{"compound": "TaZnGe2 (tantalum zinc germanide)", "space_group": "P4/nmm, tetragonal", "method": "HSE06 hybrid DFT", "average DOS within approximately ±0.2 eV of the Fermi level [states/eV per atom]": 0.375}
{"compound": "Mg-Ag compound Mg7Ag", "space_group": "Fm-3m, cubic", "method": "r2SCAN meta-GGA", "reflectance at 450 nm [%]": 90, "reflectance at 550 nm [%]": 89, "reflectance at 633 nm [%]": 89, "reflectance at 650 nm [%]": 89}
{"compound": "chalcopyrite AgGaS2", "space_group": "I-42d", "system": "at 300 K", "method": "r2SCAN meta-GGA", "intragranular κ_lat along the a axis (grain size 100 nm) [W/(m·K)]": 0.83, "intragrain lattice thermal conductivity along b for a grain size of 100 nm [W/(m·K)]": 0.83, "c-axis lattice thermal conductivity of a single 100 nm grain [W/(m·K)]": 0.75}
{"compound": "O6 S1 Sb2", "space_group": "P2_12_12, orthorhombic", "method": "r2SCAN+rVV10 shifted to the HSE06 gap", "refractive index along the a axis at 589 nm": 1.96, "n_b(589 nm)": 1.98, "refractive index n_c at 589 nm": 1.91}
{"compound": "Ca-Ni-Zn compound CaNi3Zn2", "space_group": "P6/mmm, hexagonal", "method": "r2SCAN+DMFT at 600 K with a fixed double counting", "minimum of the magnetic-ion character at the VBM and at the CBM (DMFT, 0 if gapless or if the gap is set by a wide band) [%]": 0.00}
{"compound": "Ti-W-Cr-Mn compound TiWCrMn", "space_group": "F-43m, cubic", "method": "r2SCAN meta-GGA", "interband imaginary permittivity ε″ at 3 eV": 28, "interband imaginary permittivity ε″ at 5 eV": 19}
{"compound": "Ba4 Bi1 Br1 Te2", "space_group": "I4/mmm, tetragonal", "method": "AM05", "formation enthalpy [eV atom⁻¹]": -1.6}
{"compound": "Cs2BaTlSb2", "space_group": "Pmc21", "system": "121Sb Mössbauer spectrum", "method": "r2SCAN+rVV10", "mean isomer shift δ with respect to InSb [mm/s]": -0.04}
{"compound": "Hf2NbCrC4", "space_group": "R-3m", "system": "double counting: fixed, bands: r2scan, kelvin: 600", "method": "r2SCAN+DMFT at 600 K with a fixed double counting, paramagnetic", "paramagnetic DMFT band gap [eV]": 0.0, "maximum persistent local magnetic moment along one axis in the paramagnetic state (DMFT) [μB]": 1.60, "largest unscreened (instantaneous) local moment along one axis within DMFT [μB]": 2.39}
{"compound": "NpBr3", "space_group": "P63/m", "system": "+2.4% biaxial strain in the (0001) plane", "method": "DFT (PBEsol)", "strain perpendicular to the (0001) plane [%]": -2.588}
{"compound": "ordered Zr2.5Ti2.5Ge3", "space_group": "Amm2, orthorhombic", "method": "r2SCAN meta-GGA", "formation enthalpy [eV atom⁻¹]": -0.8}
{"compound": "CsPb2F6 (cesium lead fluoride)", "space_group": "Fm-3m, cubic", "method": "r2SCAN+rVV10", "atomic volume [Å3/atom]": 22}